Computed values

1. C36 Laves phase Ni2Mg: r2SCAN meta-GGA density 6.13 g/cm³, energy above the convex hull of competing phases -67 meV per atom, cohesive energy of the solid 3.84 eV atom⁻¹, total density of states (TDOS) at EF 0.75 per eV per atom